Calculated properties

| compound | space group | theory | result |
|---|---|---|---|
| tetragonal potassium lanthanum sulfide (KLaS4) | P4/nbm, no. 125 | r2SCAN+rVV10 | field gradient Vzz (K) -0.75 ×10²¹ V/m²; field gradient's asymmetry (K) 0.00; quadrupole coupling size (K) 1.10 MHz; highest NQR line (K) 0.550 MHz; field gradient Vzz (La) 1.85 ×10²¹ V/m²; field gradient's asymmetry (La) 0.00 |
| hexagonal NaLaGa4 intermetallic | P-6m2, no. 187 | r²SCAN | field gradient Vzz (Na) 0.07 ×10²¹ V/m²; field gradient's asymmetry (Na) 0.00; quadrupole coupling size (Na) 0.176 MHz; highest NQR line (Na) 0.088 MHz; field gradient Vzz (La) 3.05 ×10²¹ V/m²; field gradient's asymmetry (La) 0.00 |
| hexagonal neptunium beryllium phosphide (NpBeP) | P63/mmc, no. 194 | r²SCAN | field gradient Vzz (Be) -0.22 ×10²¹ V/m²; field gradient's asymmetry (Be) 0.06; quadrupole coupling size (Be) 0.278 MHz; highest NQR line (Be) 0.139 MHz; field gradient Vzz (P) -0.94 ×10²¹ V/m²; field gradient's asymmetry (P) 0.38 |
| tetragonal ordered Cs0.25K0.75H | I4/mmm, no. 139 | r2SCAN+rVV10 | field gradient Vzz (Cs) 5.68 ×10²¹ V/m²; field gradient's asymmetry (Cs) 0.00; quadrupole coupling size (Cs) 0.471 MHz; highest NQR line (Cs) 0.101 MHz |
| BaAgGa2 | R-3m | r²SCAN | field gradient Vzz (Ba) -4.94 ×10²¹ V/m²; field gradient's asymmetry (Ba) 0.00; quadrupole coupling size (Ba) 28.2 MHz; highest NQR line (Ba) 14.1 MHz; field gradient Vzz (Ag) 8.47 ×10²¹ V/m²; field gradient's asymmetry (Ag) 0.00 |
| orthorhombic BiO4Ta | - | r²SCAN | field gradient Vzz (Bi) -49.4 ×10²¹ V/m²; field gradient's asymmetry (Bi) 0.30; quadrupole coupling size (Bi) 504 MHz; highest NQR line (Bi) 83.4 MHz; field gradient Vzz (Ta) -5.56 ×10²¹ V/m²; field gradient's asymmetry (Ta) 0.79 |
| triclinic As2CoO10Te2 | P-1, no. 2 | r2SCAN+U | field gradient Vzz (Co) 9.39 ×10²¹ V/m²; field gradient's asymmetry (Co) 0.44; quadrupole coupling size (Co) 95.4 MHz; highest NQR line (Co) 20.0 MHz; field gradient Vzz (As) -5.15 ×10²¹ V/m²; field gradient's asymmetry (As) 0.49 |
| BaMgCuAs2 | I-4m2 | r²SCAN | field gradient Vzz (As) -10.4 ×10²¹ V/m²; field gradient's asymmetry (As) 0.33; quadrupole coupling size (As) 78.4 MHz; highest NQR line (As) 39.9 MHz |
| cubic calcium palladium silicide (CaPdSi) | P213, no. 198 | r²SCAN | field gradient Vzz (Ca) 0.53 ×10²¹ V/m²; field gradient's asymmetry (Ca) 0.00; quadrupole coupling size (Ca) 0.528 MHz; highest NQR line (Ca) 0.113 MHz; field gradient Vzz (Pd) 7.99 ×10²¹ V/m²; field gradient's asymmetry (Pd) 0.00 |
| tetragonal TiMnPd14 intermetallic | P4/mmm, no. 123 | r²SCAN | field gradient Vzz (Ti) -1.11 ×10²¹ V/m²; field gradient's asymmetry (Ti) 0.00; quadrupole coupling size (Ti) 6.63 MHz; highest NQR line (Ti) 1.42 MHz; field gradient Vzz (Mn) -0.05 ×10²¹ V/m²; field gradient's asymmetry (Mn) 0.00 |
| tetragonal NiRu4Ga5 intermetallic | P4/mmm, no. 123 | r²SCAN | field gradient Vzz (Ni) -3.93 ×10²¹ V/m²; field gradient's asymmetry (Ni) 0.00; quadrupole coupling size (Ni) 15.4 MHz; highest NQR line (Ni) 7.71 MHz |
| LaAgZn | C2/m | r²SCAN | field gradient Vzz (Zn) 5.54 ×10²¹ V/m²; field gradient's asymmetry (Zn) 0.03; quadrupole coupling size (Zn) 16.3 MHz; highest NQR line (Zn) 4.90 MHz |
| LiSr2CeSe4 | P2/m | r2SCAN+rVV10 | field gradient Vzz (Li) 0.02 ×10²¹ V/m²; field gradient's asymmetry (Li) 0.57; quadrupole coupling size (Li) 0.019 MHz; highest NQR line (Li) 0.010 MHz |
| monoclinic sodium gold selenide (NaAuSe2) | P21/c, no. 14 | r²SCAN | field gradient Vzz (Na) 0.80 ×10²¹ V/m²; field gradient's asymmetry (Na) 0.97; quadrupole coupling size (Na) 2.00 MHz; highest NQR line (Na) 1.15 MHz |
| Rb2SnBr5Cl | I4mm | r2SCAN+rVV10 | field gradient Vzz (Rb) 0.38 ×10²¹ V/m²; field gradient's asymmetry (Rb) 0.03; quadrupole coupling size (Rb) 1.22 MHz; highest NQR line (Rb) 0.609 MHz; field gradient Vzz (Sn) -0.117 ×10²¹ V/m²; field gradient's asymmetry (Sn) 0.00 |
| C26H30N8O6S2 | P-1 | r2SCAN+rVV10 | field gradient Vzz (S) -1.54 ×10²¹ V/m²; field gradient's asymmetry (S) 0.39; quadrupole coupling size (S) 2.59 MHz; highest NQR line (S) 1.33 MHz |